CsCuBr2 in I-4m2, temperature: 300 / PET-OMAD, anharmonic (SCPH) (on a structure that the potential relaxed and DFT didn't) / static frequency of the softest supercell mode at room temperature from SCPH with an MLIP: 21 cm⁻¹ / static frequency of the softest cell-doubling mode at room temperature (SCPH, machine-learned potential): 32 cm⁻¹ / static-limit frequency of the softest q = 0 optical phonon (if polar) at room temperature from SCPH with a machine-learned force field: 56 cm⁻¹ / lattice anharmonicity σ from SCPH calculations at room temperature with a machine-learned force field: 0.42 / F_vib(300 K, SCPH, MLIP): -74.9 meV per atom / temperature above which the structure is dynamically stable by SCPH with a machine-learning interatomic potential: 0.0 K